DFT results

## MgTaIr$_{2}$ [P4/mmm, #123]
SevenNet-l3i5 (machine-learned potential) results
unit cell volume (4 atoms): 65.45 Å³

## MgZn$_{2}$O$_{3}$ [P3m1, #156]
MACE-MPA-0 (machine-learned potential) results
unit cell volume: 74.13 Å³
number of formula units Z: 1
volume per atom: 12.35 Å³

## Ni2Al3 [P63/mmc]
LDA results
unit cell volume: 140.8 Å³
number of atoms in the cell: 10

## laitakarite (Bi$_{4}$Se$_{3}$)
r2SCAN+D3(BJ)-ATM results
unit cell volume (hexagonal axes): 647.5 Å³
number of formula units Z: 3
volume per atom: 30.83 Å³